Computed values

## GaTiGe (Cmcm)
DFT-r2SCAN results
volume of the conventional unit cell: 189.8 Å³
number of formula units Z: 4
volume per atom: 15.82 Å³

## Ag2LaPtGa (I4mm)
PET-MAD-S 1.6 (machine-learned potential) results
volume of the conventional unit cell (Z = 2): 206.2 Å³

## Al4Cu2Rh (Cmmm)
MACE-MPA-0 (machine-learned potential) results
volume of the conventional unit cell (14 atoms): 203.2 Å³
volume per atom: 14.52 Å³

## orthorhombic perovskite ZrBaS3
SevenNet-0 (machine-learned potential) results
volume of the conventional unit cell: 510.7 Å³
number of atoms in the cell: 20

## Sn2Sr2Te (R-3m)
DFT-r2SCAN results
volume of the conventional unit cell (hexagonal axes, Z = 3): 521.1 Å³

## CuO (R3m)
SevenNet-0 (machine-learned potential) results
volume of the conventional unit cell (hexagonal axes): 209.4 Å³
number of formula units Z: 9

## B4C (Cm)
DFT-HSE06 results
volume of the conventional unit cell (Z = 6): 214.5 Å³

## Al2Pt2Ba (P4/nmm)
DFT-r2SCAN results
volume of the conventional unit cell: 210.4 Å³
number of formula units Z: 2